DFT results

* zinc-blende ZnS (F-43m): PET-MAD-S 1.6 (machine-learned potential) unit cell volume 156.6 Å³, number of formula units Z 4
* cubic calcium hexafluorozirconate: r2SCAN meta-GGA unit cell volume 621.4 Å³, number of formula units Z 4, volume per atom 19.42 Å³
* MnP-type palladium monogermanide: PET-OMat-S (machine-learned potential) volume of the conventional unit cell (Z = 4) 133.0 Å³
* orthorhombic Ba$_2$SbVO$_6$ (Amm2): r2SCAN meta-GGA cell volume V (Z = 2) 475.7 Å³, volume per atom 23.78 Å³
* trigonal GeSi$_7$ (P3m1): PET-OMat-S (machine-learned potential) conventional cell volume 166.1 Å³, number of formula units Z 1
* rhombohedral tricobalt tellurate (Co$_3$TeO$_6$) (R$\bar{3}$): CHGNet 0.3.0 (machine-learned potential) (remark: doubtful: it relaxed to a cell whose proportions differ from the given one's by over 8%) cell volume (hexagonal axes, 60 atoms) 694.8 Å³
* rhombohedral SrBi$_2$In$_2$O$_7$ (R32): MACE-MPA-0 (machine-learned potential) unit cell volume (hexagonal axes, Z = 3) 745.2 Å³, volume per atom 20.70 Å³
* Zr3HfZn4 (P4/mmm): r²SCAN+SOC cell volume V 145.2 Å³, number of formula units Z 1, volume per atom 18.15 Å³